DFT results

Q: What does r²SCAN+rVV10 give for C<sub>12</sub>H<sub>38</sub>CuN<sub>16</sub>O<sub>12</sub> (space group P-1)?
A: The electrons per atom (filled shells, N 2p) is 3.7, the band centre from the valence band top (filled shells, N 2p) is -5.72 eV, the electrons per atom (filled shells, H 1s) is 0.5 and the band centre from the valence band top (filled shells, H 1s) is -7.28 eV.

Task: estimate the r²SCAN result for the (11-20) surface of delafossite CuScO2 (space group R-3m) (ending in CuScO2 over CuScO2).
Answer: surface energy 1.21 J/m²

Q: What does r²SCAN give for the (101) facet of B<sub>2</sub>CRh<sub>2</sub>Tb (space group I4/mmm) (terminated by a half-occupied layer of Tb, with Rh beneath)?
A: The surface energy is 2.06 J/m².

Task: estimate the r²SCAN+rVV10 result for a bilayer of HgCdAsBr.
Answer: work of separation 0.362 J/m², shear stiffness 9.82 GPa/nm and gap between the layers' outermost nuclei 0.217 Å